SrRh2B2N [I4/mmm], at 5 GPa; r2SCAN; average DOS within approximately ±0.2 eV of the Fermi level 0.223 states/eV per atom
1T-ZrTe2 [P-3m1], +0.8% uniaxial strain along [1-100]; MN15-L; average DOS within approximately ±0.2 eV of the Fermi level 0.249 states/eV per atom; average Fermi velocity 4.020 10⁵ m/s
C11b Cr2Al [I4/mmm], -2% uniaxial strain along [100]; HSE12; average DOS within approximately ±0.2 eV of the Fermi level 0.376 states/eV per atom; average Fermi velocity 5.839 10⁵ m/s; strain energy 6.267 meV per atom; σ_uniaxial (tensile > 0) -8.346 GPa
ZrCoNiSi₂ [I4̄m2, no. 119], +1% uniaxial strain along [001]; r2SCAN; average DOS within approximately ±0.2 eV of the Fermi level 0.400 states/eV per atom; spin polarisation near the Fermi level 7.10 %; largest atomic spin magnetic moment 0.969 Bohr magnetons; strain energy 0.987 meV per atom; σ_uniaxial (tensile > 0) 2.203 GPa